DFT results

monoclinic GaInTe2 (space group Cm, monoclinic) was studied in r²SCAN, where its highest Γ-point phonon frequency of the simulation cell equals 228.8 1/cm.
Within r²SCAN, Na2Ga2O2SeS (space group Pm) is found to have an energy above hull (E_hull) of 9 meV per atom, an energy of cohesion of 3.94 eV/atom and a volumetric mass density of 3.57 g cm⁻³.